Calculated properties

We ran r²SCAN+U and PBEsol+U on NiGaF<sub>6</sub> (R-3) and found that its frequency of the highest polar LO mode is 640 cm-1.